r2SCAN meta-GGA gives InGaAl2NP3 (Cm) a unit cell volume (Z = 4) of 615.0 Å³.